First-principles data

r2SCAN run on cubic GaNb6Pd in Pm-3 finished: bulk elastic modulus = 184 GPa
r2SCAN run on In3Si23 in Pm-3n finished: bulk elastic modulus = 87 GPa
r2SCAN run on hexagonal C2CaNi8Y in P6/mmm finished: bulk elastic modulus = 168 GPa
r2SCAN run on TlSrAsO4 in P212121 finished: bulk elastic modulus = 64 GPa
r2SCAN run on Ca2Rh2Zn in Immm finished: bulk elastic modulus = 82 GPa
r2SCAN run on Zr4C2SbP in P-6m2 finished: bulk elastic modulus = 157 GPa
r2SCAN run on Dy2Ni3Si5 in Ibam finished: bulk elastic modulus = 146 GPa
r2SCAN run on La3Ni4Cu2 in C2/m finished: bulk elastic modulus = 86 GPa